Simulation summary

formula & symmetry & functional & result \\
\hline
Li3RhO4 & C2/m, #12 & r2SCAN meta-GGA & field gradient Vzz (Rh) 1.77 ×10²¹ V/m²; field gradient's asymmetry (Rh) 0.67 \\
Fe3Ni2Rh2 & C2/m, #12 & r2SCAN+SOC & spin magnetisation 1.66 T \\
In2BiSbS2 & Cm, #8 & r2SCAN+D3(BJ) & shortest distance from In to its first shell of neighbours 2.558 Å; longest distance from In to its first shell of neighbours 2.857 Å \\
Hf5Fe3 & P4/mmm, #123 & r2SCAN meta-GGA & Curie temperature 612 K; mean field temperature 758 K; Curie Weiss temperature 751 K; magnon bandwidth 434 meV \\
K3GdBr3Cl3 & P2_1, #4 & r2SCAN+U ΔSCF, scaled to measurement & estimated energy of Ce³⁺'s lowest 4f-5d absorption 3.56 eV \\
ordered Ba0.5Sr0.5MgZnP2 & P2_1/m, #11 & r2SCAN+rVV10 & volume 21.8 Å³/atom \\
SrAgF4 & I4_1/a, #88 & r2SCAN meta-GGA & electron mass (in the ab plane) 5.8 m_e; electron mass (along c) 41 m_e \\
ordered Cs0.5Rb0.5CuSe & P2_1/m, #11 & r2SCAN+rVV10 & formation energy -0.81 eV/atom \\